Task: estimate the r2SCAN+rVV10 result for LaMgSb₃ (space group Pbcm, #57).
Answer: energy above the ground-state hull 63 meV per atom, cohesive energy 3.62 eV/atom, D(EF) 0.32 per eV per atom, unrenormalized Sommerfeld coefficient γ0 3.75 mJ/(mol K²), volumetric mass density 6.31 g/cm^3 and formation enthalpy with spin-orbit coupling -0.736 eV/atom